crystal; symmetry; case; method; remark; result; expt.
monoclinic Fe5Li3O8; C2/m; start: HSE06; spin-polarised G0W0 from HSE06 (with PBEsol+U's spin-orbit coupling added); -; "conduction band edge spin splitting (HSE06+G0W0 with SOC) 2.87 eV; onset of unoccupied d states measured from E_C (G0W0+SOC, HSE06 starting point) 0.00 eV"; -
cubic LuLa3S4; Pm-3m; -; GGA-PBE; -; volume 24.3 Å³ per atom; -
N2BrCl; Pmma; -; r²SCAN+D4; -; volume 31.1 Å³ per atom; -
Li5CuTl2Pb; P3m1; no spin; r²SCAN; -; "ρ 7.27 g/cm³; cohesive energy of the solid 2.33 eV atom⁻¹; DOS at the Fermi level 0.24 per eV per atom"; -
orthorhombic BeSrNCl; Cmce; -; r²SCAN; -; heat of formation -1.84 eV atom⁻¹; -
orthorhombic AgTlS; Pnma; -; HSE; -; calculated band gap 1.40 eV; -
orthorhombic BeLi2H4; Pna21; no spin; r²SCAN; -; calculated minimum direct band gap 4.97 eV; -
rhombohedral GaS; R-3m; sheet, 2 layers; PBE+D3(BJ); -; cleaving energy 0.29 J m-2; -
LiPaO3; R3c; -; r²SCAN+rVV10; -; heat of formation -3.40 eV atom⁻¹; -
monoclinic Co5CsS4; C2/m; -; r²SCAN; -; volume 17.4 Å³ per atom; -
trigonal Ga4Ca3Se4S5; P-3m1; -; r²SCAN+rVV10; -; heat of formation -1.37 eV atom⁻¹; -
Pd2AgH2; P-3m1; -; linear response in PBEsol; -; electron-phonon mass enhancement parameter λ 0.42; -
trigonal BiHgCs; P3121; -; GGA-PBE; -; heat of formation -0.27 eV atom⁻¹; -
cubic TaAlEu2O6; Fm-3m; -; r²SCAN; -; magnetization M 1.40 Bohr magnetons per atom; -
KVHCl2; Cmcm; -; r²SCAN+rVV10; -; "maximum local magnetic moment 1.79 Bohr magnetons; magnetisation μ_0M 0.00 T; energy of the lowest non-ferromagnetic order relative to the ferromagnetic state -281 meV per magnetic atom"; -
orthorhombic AlGaSb2Se6; Pmn21; -; r²SCAN+D3; -; volume 25.9 Å³ per atom; -
monoclinic FeK2SiO4; Pc; -; r²SCAN; -; magnetization M 0.00 Bohr magnetons per atom; -
rhombohedral InYTe2; R-3m; -; r²SCAN+rVV10; -; B_0 34 GPa; -
cubic CuLi3; Pm-3m; -; GGA-PBE; -; lowest optical-branch frequency at the BZ center (negative for an imaginary mode) 184.3 1/cm; -
orthorhombic AlSCl; Pnma; -; HSE; -; calculated minimum direct band gap 5.03 eV; -
cubic Mo3Si; Pm-3n; on the lattice of V3Si; GGA-PBEsol; -; "average distance from each atom to its closest neighbor 2.394 Å; average nearest-neighbor distance at the 14-coordinate Mo site 2.703 Å"; -
trigonal TiZrS3Se; P3m1; -; LDA; -; density of states within about 0.4 eV of the Fermi energy 0.279 states/eV per atom; -
Hf2Ge; I4/mcm; -; BLYP; -; volume 20.2 Å³ per atom; -
tetragonal AgTi2; I4/mmm; +3% biaxial strain in the (001) plane; GGA-PBE; -; "density of states within about 0.2 eV of the Fermi energy 0.555 states/eV per atom; average electron speed at the Fermi level 3.686 10⁵ m/s; isotropically averaged Drude plasma energy 3.612 eV; ab-plane unscreened plasma frequency 3.325 eV; bare c-axis plasma frequency ω_p,c 4.128 eV; bulk resistivity × MFP, directional mean 15.99 10⁻¹⁶ Ω m²"; -
W2PdB2; Immm; -; LDA; -; density of states within about 0.2 eV of the Fermi energy 0.317 states/eV per atom; -
CsPa2S6; Immm; -; r²SCAN+rVV10; -; "ρ 5.71 g/cm³; formation energy with respect to competing phases 97 meV/atom; cohesive energy of the solid 5.28 eV atom⁻¹; DOS at the Fermi level 0.48 per eV per atom"; -
orthorhombic YSeS; Cmcm; -; r²SCAN+rVV10; -; "lowest plasma energy E_p over electric-field directions 0.36 eV; fraction of incident solar radiation absorbed by a flat surface 63 %; −Re(ε)/Im(ε) at a wavelength of 633 nm 0.00; reflectance (633 nm) 39 %; visible light transmittance of a film 10 nm thick 87 %; variation of reflectance R with polarisation at 633 nm 54 points"; -
cubic MgCa3O4; Pm-3m; -; GGA-PBEsol; doubtful: the cell and its end members may not have kept one structure; E_mix (ref. CaO and MgO, both Fm-3m) 96.01 meV/atom; -
tetragonal CuNi; I41/amd; -; GGA-PBEsol; -; heat of formation 0.04 eV atom⁻¹; -
orthorhombic TaAgO3; Cmcm; -; r²SCAN+rVV10; -; "ρ 8.65 g/cm³; formation energy with respect to competing phases 69 meV/atom; cohesive energy of the solid 6.22 eV atom⁻¹"; TaAgO3 (perovskite type): density 9.244 g/cm³ (X-ray cell volume)
trigonal Ti2YC2; P-3m1; -; r²SCAN; -; "ρ 4.78 g/cm³; formation energy with respect to competing phases 254 meV/atom; cohesive energy of the solid 6.30 eV atom⁻¹; DOS at the Fermi level 0.34 per eV per atom"; -
trigonal Al2Ca3Si4; P-3m1; -; anisotropic Eliashberg theory in PBEsol; -; critical temperature within the anisotropic Migdal–Eliashberg formalism 3.3 K; -